{"compound": "LiCe2N3", "space_group": "Immm, orthorhombic", "method": "r²SCAN+rVV10", "formation energy [eV per atom]": -1.36}